Calculated properties

## Sr₂NiIr [#160]
r²SCAN+rVV10 results
monolayer thickness t (top to bottom atomic plane): 3.80 Å
strain ε of the layer when freed from the bulk: 1.3 %
interlayer spacing in the crystal: 8.03 Å
distance of closest approach between atoms of different layers: 4.70 Å

## C₁₀H₁₄MnO₉ [#2]
r²SCAN+rVV10 results
monolayer thickness t (top to bottom atomic plane): 9.11 Å
interlayer spacing in the crystal: 5.05 Å
distance of closest approach between atoms of different layers: 1.77 Å

## GeAs [#12]
r²SCAN+rVV10 results
monolayer thickness t (top to bottom atomic plane): 5.02 Å
interlayer spacing in the crystal: 6.77 Å
distance of closest approach between atoms of different layers: 3.47 Å

## FeMoTe2 [P3m1]
r²SCAN+rVV10 results
monolayer thickness t (top to bottom atomic plane): 3.68 Å
interlayer spacing in the crystal: 6.93 Å
distance of closest approach between atoms of different layers: 3.93 Å

## Ta₂PdSe₄S₂ [#12]
r²SCAN+rVV10 results
monolayer thickness t (top to bottom atomic plane): 3.52 Å
interlayer spacing in the crystal: 6.07 Å
distance of closest approach between atoms of different layers: 3.57 Å

## ZrTaS4 [C2/m]
r²SCAN+rVV10 results
monolayer thickness t (top to bottom atomic plane): 3.00 Å
strain ε of the layer when freed from the bulk: 0.0 %
interlayer spacing in the crystal: 5.90 Å
distance of closest approach between atoms of different layers: 3.51 Å

## Cr₃TeBr₇ [#156]
r²SCAN+U+rVV10 results
monolayer thickness t (top to bottom atomic plane): 3.20 Å
strain ε of the layer when freed from the bulk: 0.0 %
interlayer spacing in the crystal: 6.20 Å
distance of closest approach between atoms of different layers: 3.81 Å

## ZrHTeCl [#160]
r²SCAN+rVV10 results
monolayer thickness t (top to bottom atomic plane): 3.71 Å
strain ε of the layer when freed from the bulk: 0.0 %
interlayer spacing in the crystal: 7.05 Å
distance of closest approach between atoms of different layers: 3.95 Å